When Ag2Ni2TeO6 in C2/m, #12 is calculated with r2SCAN+U shifted to the HSE06 gap, the refractive index at long wavelengths is 2.09, the electronic permittivity is 4.38, the refractive index at 589 nm is 2.17, the birefringence at long wavelengths is 0.027, the birefringence at 589 nm is 0.032 and the onset of direct absorption at 1 per μm is 2.99 eV.